Simulation summary

According to the bands' velocities (r2SCAN, with PBEsol's spin-orbit correction), ZnAu2Cs in R-3m (spin-orbit: if heavy) has an unscreened plasma frequency (r2SCAN, spin-orbit corrected where applicable) of 4.56 eV.